First-principles data

Within r2SCAN, CaMn₂Si₂ in I4/mmm is found to have a magnetic moment of 0.00 μB/formula unit.

double perovskite Ba2MgWO6 in Fm-3m was studied in r²SCAN+U, where its net magnetic moment equals 0.00 μB per formula unit.

Ta2Cr3Fe in R-3m was studied in LDA, where its magnetic moment per formula unit equals 1.05 μB.

Within r²SCAN+rVV10, Ca₃NH in P3m1 is found to have a magnetic moment per formula unit of 0.00 μB.

Within r2SCAN, Ti₄As₃ in I4̄3d is found to have a magnetic moment per formula unit of 0.00 μB.

CoNi2Al2 in R-3m was studied in r2SCAN (remark: another spin order may be lower), where its total spin moment per formula unit equals 1.1 μB.

TaNi3 in Cmcm was studied in r2SCAN, where its total spin moment per formula unit equals 0.00 μB.

Within r2SCAN, Cr₂NiRh₉ in P4/mmm is found to have a magnetic moment of 1.71 μB/formula unit.

Within r2SCAN, HfSnO₄ in P4̄2₁m is found to have a net magnetisation per formula unit of 0.00 μB.

rubidium auride (RbAu) in Pnma was studied in r2SCAN, where its magnetic moment equals 0.00 μB/formula unit.

CuInSnO₄ in Imma was studied in PBEsol, where its magnetic moment equals 0.00 μB per formula unit.

L12 VPd₃ was studied in WC (remark: other calculations of this phase find no net moment), where its net magnetisation per formula unit equals 1.26 μB.

CeBeN₂ in Cmcm was studied in r2SCAN, where its magnetic moment equals 0.00 μB/formula unit.

Sc₃Pt₂ in P4/mbm was studied in r²SCAN+rVV10, where its magnetic moment per formula unit equals 0.00 μB.

Within PBE, spinel magnesium ferrite (remark: not the ground state) is found to have a magnetic moment of 9.28 μB/formula unit.

MgMn5Cr(PO4)6 in P1 was studied in r²SCAN+U, where its net moment equals 9.00 μB/formula unit.

Within r²SCAN+rVV10, NaV₂HSe₂ in Amm2 is found to have a magnetic moment of 0.00 μB/formula unit.

NiAlCl₆ in C2/m was studied in optPBE-vdW (remark: another spin order may be lower), where its net magnetic moment equals 1.00 μB per formula unit.

Within r2SCAN, Mn₁₂SiP₃ in P1 is found to have a total spin moment of 0.00 μB per formula unit.

Within r²SCAN+rVV10, ZrRuP₂ in P6₃/mmc is found to have a total moment μ_tot of 0.00 μB per formula unit.

Within HSE06, SrAg₂GeS₄ in I222 is found to have a net magnetic moment of 0.00 μB/formula unit.

Within r2SCAN, TaRuAgCo in Pmmm (remark: another spin order may be lower) is found to have a net magnetisation per formula unit of 0.93 μB.

YMoC₂ in Pnma was studied in PBE, where its total spin moment equals 0.00 μB/formula unit.

Within r2SCAN, 5H-BaCrO3 in P-3m1 (remark: not the ground state) is found to have a magnetic moment of 2.0 μB per formula unit.